{"formula": "AuSbO₃", "sg": "#12", "case": "substitutional Mg impurity at the Sb site, μi fixed by the host's decomposition phases", "xc": "r2SCAN with HSE06 band edges", "remark": "further charges may be stable; The perfect crystal gains by a distortion that a defect or a carrier set off in another calculation, so it is probably unstable at 0 K, and these numbers are for the undistorted form", "formation energy with Fermi level at valence band top (charge 0) [eV]": 4.49}
{"formula": "Cd4TeSe2S", "sg": "I-42m", "case": "S vacancy, in the growth that favours it most", "xc": "r2SCAN+rVV10 with HSE06 band edges", "formation energy with Fermi level at valence band top (charge +2) [eV]": -0.26, "formation energy with Fermi level at valence band top (charge 0) [eV]": 1.21, "formation energy with Fermi level at valence band top (charge -1) [eV]": 2.89, "formation energy with Fermi level at valence band top (charge -2) [eV]": 4.79}
{"formula": "IrSbAs", "sg": "#14", "case": "substitutional Sn impurity at the As site, at the chemical potential limit most favorable to the defect", "xc": "r2SCAN with HSE06 band edges", "formation energy with Fermi level at valence band top (charge 0) [eV]": 1.06, "formation energy with Fermi level at valence band top (charge -1) [eV]": 1.07}
{"formula": "gamma-InSe", "case": "substitutional Br impurity at the Se site, Wyckoff site 3a, (x, y, z) = (0, 0, 0.28), atomic chemical potentials minimizing the defect formation energy", "xc": "r2SCAN+rVV10 with HSE06 band edges", "formation energy with Fermi level at valence band top (charge +1) [eV]": 0.03, "formation energy with Fermi level at valence band top (charge 0) [eV]": 1.16, "formation energy with Fermi level at valence band top (charge -1) [eV]": 2.50}
{"formula": "Rb2GeS3", "sg": "C2/m", "case": "interstitial H, in the growth that favours it most", "xc": "r2SCAN+rVV10 with HSE06 band edges", "formation energy with Fermi level at valence band top (charge +1) [eV]": -0.40, "formation energy with Fermi level at valence band top (charge 0) [eV]": 2.08, "formation energy with Fermi level at valence band top (charge -1) [eV]": 3.63}
{"formula": "Cu₂SiSe₃", "sg": "#9", "case": "substitutional Pm impurity at the Cu site, Wyckoff site 4a, (x, y, z) = (0, 0.09, 0), atomic chemical potentials minimizing the defect formation energy", "xc": "r2SCAN with HSE06 band edges", "remark": "further charges may be stable", "formation energy with Fermi level at valence band top (charge +2) [eV]": 1.81, "formation energy with Fermi level at valence band top (charge +1) [eV]": 2.80, "formation energy with Fermi level at valence band top (charge 0) [eV]": 3.44}
{"formula": "Mg₂TeSe", "sg": "#156", "case": "antisite Te on the Se sublattice, at the chemical potential limit most favorable to the defect", "xc": "r2SCAN+rVV10 with HSE06 band edges", "remark": "Its formation energy is below zero at every Fermi level, so either the crystal takes up this defect in bulk, or a competing phase that would limit it isn't listed", "formation energy with Fermi level at valence band top (charge 0) [eV]": -0.14}
{"formula": "Cd₂TeSe", "sg": "#115", "case": "substitutional vanadium impurity at the Cd site, at the chemical potential limit most favorable to the defect", "xc": "r2SCAN+rVV10 with HSE06 band edges", "remark": "further charges may be stable", "formation energy with Fermi level at valence band top (charge +3) [eV]": 1.18, "formation energy with Fermi level at valence band top (charge +2) [eV]": 0.55, "formation energy with Fermi level at valence band top (charge +1) [eV]": 0.28, "formation energy with Fermi level at valence band top (charge 0) [eV]": 1.19}
{"formula": "GeSb₂Te₄", "sg": "#160", "case": "substitutional Ni impurity at the Ge site, at the chemical potential limit most favorable to the defect", "xc": "r2SCAN+rVV10 with HSE06 band edges", "formation energy with Fermi level at valence band top (charge -2) [eV]": 1.44}
{"formula": "CdGaSbSe", "sg": "#160", "case": "substitutional Li impurity at the Cd site, at the chemical potential limit most favorable to the defect", "xc": "r2SCAN+rVV10 with HSE06 band edges", "formation energy with Fermi level at valence band top (charge 0) [eV]": 0.79, "formation energy with Fermi level at valence band top (charge -1) [eV]": 0.82}
{"formula": "kesterite Cu₂BeSnSe₄", "case": "Sn vacancy defect, at the chemical potential limit most favorable to the defect", "xc": "r2SCAN with HSE06 band edges", "formation energy with Fermi level at valence band top (charge +2) [eV]": 2.30, "formation energy with Fermi level at valence band top (charge +1) [eV]": 2.64, "formation energy with Fermi level at valence band top (charge -3) [eV]": 5.52, "formation energy with Fermi level at valence band top (charge -4) [eV]": 7.38}
{"formula": "BiIn₂GaS₆", "sg": "#11", "case": "substitutional Ho impurity at the Bi site, at the chemical potential limit most favorable to the defect", "xc": "r2SCAN+rVV10 with HSE06 band edges", "remark": "further charges may be stable", "formation energy with Fermi level at valence band top (charge +4) [eV]": -1.65, "formation energy with Fermi level at valence band top (charge +2) [eV]": -0.57, "formation energy with Fermi level at valence band top (charge 0) [eV]": 0.37}
{"formula": "half-Heusler HfCoSb", "sg": "F-43m", "case": "As on Sb's site, in the growth that favours it most", "xc": "r2SCAN with HSE06 band edges", "formation energy with Fermi level at valence band top (charge 0) [eV]": 0.20}
{"formula": "H-LaBO₃", "sg": "#11", "case": "substitutional F impurity at the O site, defect at 4f (0.34, 0.02, 0.67), synthesis conditions under which it forms most readily", "xc": "r2SCAN with HSE06 band edges", "formation energy with Fermi level at valence band top (charge +1) [eV]": -2.59, "formation energy with Fermi level at valence band top (charge 0) [eV]": 2.30, "formation energy with Fermi level at valence band top (charge -1) [eV]": 6.66}
{"formula": "Al2BiSb", "sg": "I-42d", "case": "Sb vacancy, in the growth that favours it most", "xc": "r2SCAN+rVV10 with HSE06 band edges", "formation energy with Fermi level at valence band top (charge -3) [eV]": 5.70}
{"formula": "La₂MgZnTe₅", "sg": "#36", "case": "La vacancy defect, Wyckoff site 4a, (x, y, z) = (0, 0.11, 0), atomic chemical potentials minimizing the defect formation energy", "xc": "r2SCAN+rVV10 with HSE06 band edges", "remark": "further charges may be stable", "formation energy with Fermi level at valence band top (charge +1) [eV]": 2.51, "formation energy with Fermi level at valence band top (charge -1) [eV]": 2.59, "formation energy with Fermi level at valence band top (charge -2) [eV]": 3.06, "formation energy with Fermi level at valence band top (charge -3) [eV]": 3.65}
{"formula": "garnet-type Ca₃Zn₃Te₂O₁₂", "case": "antisite Zn on the Te sublattice, at the chemical potential limit most favorable to the defect", "xc": "r2SCAN with HSE06 band edges", "formation energy with Fermi level at valence band top (charge -3) [eV]": 13.60, "formation energy with Fermi level at valence band top (charge -4) [eV]": 17.67}
{"formula": "2-MnP4", "sg": "P-1", "case": "As on P's site, site 2i at 0.3 0.65 0.42, in the growth that favours it most", "xc": "r2SCAN with HSE06 band edges", "formation energy with Fermi level at valence band top (charge 0) [eV]": 0.28, "formation energy with Fermi level at valence band top (charge -1) [eV]": 1.55, "formation energy with Fermi level at valence band top (charge -2) [eV]": 3.22}
{"formula": "Rb₂CuTaSe₄", "sg": "#70", "case": "substitutional Dy impurity at the Cu site, at the chemical potential limit most favorable to the defect", "xc": "r2SCAN+rVV10 with HSE06 band edges", "formation energy with Fermi level at valence band top (charge +1) [eV]": 2.37, "formation energy with Fermi level at valence band top (charge 0) [eV]": 3.58, "formation energy with Fermi level at valence band top (charge -1) [eV]": 6.05, "formation energy with Fermi level at valence band top (charge -2) [eV]": 9.35}
{"formula": "chalcopyrite ZnGeP2", "sg": "I-42d", "case": "interstitial P, in the growth that favours it most", "xc": "r2SCAN with HSE06 band edges", "formation energy with Fermi level at valence band top (charge +3) [eV]": 3.37, "formation energy with Fermi level at valence band top (charge +2) [eV]": 2.73, "formation energy with Fermi level at valence band top (charge +1) [eV]": 2.52, "formation energy with Fermi level at valence band top (charge 0) [eV]": 3.40, "formation energy with Fermi level at valence band top (charge -1) [eV]": 4.40, "formation energy with Fermi level at valence band top (charge -2) [eV]": 6.92}
{"formula": "tetragonal rutile SnO₂", "case": "substitutional Ge impurity at the Sn site, at the chemical potential limit most favorable to the defect", "xc": "r2SCAN with HSE06 band edges", "formation energy with Fermi level at valence band top (charge +2) [eV]": 0.46, "formation energy with Fermi level at valence band top (charge +1) [eV]": 0.07, "formation energy with Fermi level at valence band top (charge 0) [eV]": 0.42}
{"formula": "CaTe₂O₅", "sg": "#14", "case": "antisite Te on the Ca sublattice, at the chemical potential limit most favorable to the defect", "xc": "r2SCAN with HSE06 band edges", "remark": "further charges may be stable", "formation energy with Fermi level at valence band top (charge +4) [eV]": -5.42, "formation energy with Fermi level at valence band top (charge +3) [eV]": -4.12, "formation energy with Fermi level at valence band top (charge +2) [eV]": -3.47, "formation energy with Fermi level at valence band top (charge +1) [eV]": -0.53, "formation energy with Fermi level at valence band top (charge 0) [eV]": 2.05, "formation energy with Fermi level at valence band top (charge -1) [eV]": 5.41}
{"formula": "3R-WSe₂", "case": "antisite W on the Se sublattice, Wyckoff site 3a, (x, y, z) = (0, 0, 0.42), atomic chemical potentials minimizing the defect formation energy", "xc": "r2SCAN+rVV10 with HSE06 band edges", "formation energy with Fermi level at valence band top (charge +2) [eV]": 4.37, "formation energy with Fermi level at valence band top (charge +1) [eV]": 4.50, "formation energy with Fermi level at valence band top (charge 0) [eV]": 5.15, "formation energy with Fermi level at valence band top (charge -1) [eV]": 6.18, "formation energy with Fermi level at valence band top (charge -2) [eV]": 7.88}
{"formula": "Ba₂BiTaO₆", "sg": "#12", "case": "substitutional Ti impurity at the Ta site, at the chemical potential limit most favorable to the defect", "xc": "r2SCAN with HSE06 band edges", "remark": "The perfect crystal gains by a distortion that a defect or a carrier set off in another calculation, so it is probably unstable at 0 K, and these numbers are for the undistorted form", "formation energy with Fermi level at valence band top (charge -1) [eV]": 1.17, "formation energy with Fermi level at valence band top (charge -2) [eV]": 4.37}